Calculations on the Sc-Fe-Rh compound Sc4FeRh [C2/c] with r2SCAN meta-GGA yield a net moment of 0.00 μB per atom.